With r²SCAN+rVV10 fit to orders, Monte Carlo, we obtain for Na4Cu3Cr6S12 in P1 (transition: Curie) a Curie point from a fit to magnetic orderings of 116 K.
With r²SCAN fit to orders, Monte Carlo, we obtain for Mg2Cr4SeS7 in R3m (transition: Curie) a Curie point from a fit to magnetic orderings of 97 K.